First-principles data

- C8H8S4 (P21/c): r2SCAN+rVV10 electron DOS effective mass 2.6 m_0, effective density of states for electrons at T = 300 K 1e+20 per cm³, spacing of the two lowest CBs 0.08 eV, effective hole mass 11 m_0, hole DOS mass mdh 7.9 m_0, 300 K effective density of valence-band states NV 5.6e+20 per cm³
- K3Bi2(AsO4)3 (C2/c): DFT (r2SCAN) electron DOS effective mass 2.9 m_0, effective density of states for electrons at T = 300 K 1.2e+20 per cm³, spacing of the two lowest CBs 0.00 eV, effective hole mass 5.5 m_0, hole DOS mass mdh 7.3 m_0, 300 K effective density of valence-band states NV 5e+20 per cm³
- CaHgBr2 (R-3m): r2SCAN+rVV10 electron DOS effective mass 2.5 m_0, effective density of states for electrons at T = 300 K 9.9e+19 per cm³, spacing of the two lowest CBs 0.01 eV, effective hole mass 1.8 m_0, hole DOS mass mdh 5.3 m_0, 300 K effective density of valence-band states NV 3.1e+20 per cm³
- BaCaZnO3 (Cmcm): DFT (r2SCAN) electron DOS effective mass 0.42 m_0, effective density of states for electrons at T = 300 K 6.9e+18 per cm³, spacing of the two lowest CBs 0.74 eV, effective hole mass 2.5 m_0, hole DOS mass mdh 3.0 m_0, 300 K effective density of valence-band states NV 1.3e+20 per cm³
- Pb3GaCl7 (C2/m): r2SCAN+rVV10 electron DOS effective mass 1.4 m_0, effective density of states for electrons at T = 300 K 4.2e+19 per cm³, spacing of the two lowest CBs 0.27 eV, effective hole mass 1.6 m_0, hole DOS mass mdh 3.0 m_0, 300 K effective density of valence-band states NV 1.3e+20 per cm³
- K2AgNpO6 (I4/mmm): DFT (r2SCAN) electron DOS effective mass 5.0 m_0, effective density of states for electrons at T = 300 K 2.8e+20 per cm³, spacing of the two lowest CBs 0.08 eV, effective hole mass 1.9 m_0, hole DOS mass mdh 4.8 m_0, 300 K effective density of valence-band states NV 2.6e+20 per cm³
- H5BNCl (Cmc21): r2SCAN+rVV10 electron DOS effective mass 2.6 m_0, effective density of states for electrons at T = 300 K 1.1e+20 per cm³, spacing of the two lowest CBs 0.00 eV, effective hole mass 2.0 m_0, hole DOS mass mdh 4.3 m_0, 300 K effective density of valence-band states NV 2.2e+20 per cm³
- MgGe2VO6 (P21/c): r2SCAN+U electron DOS effective mass 0.45 m_0, effective density of states for electrons at T = 300 K 7.7e+18 per cm³, energy separation to the next conduction band of the same spin 1.29 eV, hole DOS mass mdh 26 m_0, 300 K effective density of valence-band states NV 3.3e+21 per cm³, E(VB) − E(VB−1) in the spin channel of the valence-band maximum 0.00 eV
- Y6RhBr10 (P-1): r2SCAN+rVV10 electron DOS effective mass 5.2 m_0, effective density of states for electrons at T = 300 K 3e+20 per cm³, energy separation to the next conduction band of the same spin 0.55 eV, opposite-spin CB edge relative to the overall CB minimum 0.60 eV, effective hole mass 1.3 m_0, hole DOS mass mdh 1.6 m_0
- calcium titanium oxide (P21/c): DFT (r2SCAN) electron DOS effective mass 5.5 m_0, effective density of states for electrons at T = 300 K 3.2e+20 per cm³, spacing of the two lowest CBs 0.00 eV, effective hole mass 4.9 m_0, hole DOS mass mdh 8.3 m_0, 300 K effective density of valence-band states NV 6e+20 per cm³
- LaY15O24 (C2): DFT (r2SCAN) electron DOS effective mass 0.59 m_0, effective density of states for electrons at T = 300 K 1.1e+19 per cm³, spacing of the two lowest CBs 0.53 eV, effective hole mass 5.8 m_0, hole DOS mass mdh 8.3 m_0, 300 K effective density of valence-band states NV 6e+20 per cm³
- Rb2Np2ZrS6 (C2/m): r2SCAN+rVV10 electron DOS effective mass 0.44 m_0, effective density of states for electrons at T = 300 K 7.4e+18 per cm³, energy separation to the next conduction band of the same spin 0.34 eV, opposite-spin CB edge relative to the overall CB minimum 0.29 eV, effective hole mass 0.91 m_0, hole DOS mass mdh 1.2 m_0
- AgCrHfS4 (Imma): DFT (r2SCAN) electron DOS effective mass 0.64 m_0, effective density of states for electrons at T = 300 K 1.3e+19 per cm³, energy separation to the next conduction band of the same spin 0.02 eV, effective hole mass 0.93 m_0, hole DOS mass mdh 1.3 m_0, 300 K effective density of valence-band states NV 3.8e+19 per cm³
- Na2In2SnSe6 (C2/m): r2SCAN+rVV10 electron DOS effective mass 0.79 m_0, effective density of states for electrons at T = 300 K 1.8e+19 per cm³, spacing of the two lowest CBs 1.20 eV, effective hole mass 0.77 m_0, hole DOS mass mdh 3.2 m_0, 300 K effective density of valence-band states NV 1.4e+20 per cm³
- Ce4ThO10 (I4/m): DFT (r2SCAN) electron DOS effective mass 38 m_0, effective density of states for electrons at T = 300 K 5.8e+21 per cm³, spacing of the two lowest CBs 0.00 eV, effective hole mass 1.7 m_0, hole DOS mass mdh 7.4 m_0, 300 K effective density of valence-band states NV 5e+20 per cm³
- tetragonal BTO: DFT (r2SCAN) electron DOS effective mass 1.3 m_0, effective density of states for electrons at T = 300 K 3.8e+19 per cm³, spacing of the two lowest CBs 0.39 eV, effective hole mass 1.6 m_0, hole DOS mass mdh 3.3 m_0, 300 K effective density of valence-band states NV 1.5e+20 per cm³